Simulation summary

Ag3PbP7 [P21/m]; DFT-r2SCAN; unit cell volume: 460.1 Å³; number of formula units Z: 2; volume per atom: 20.92 Å³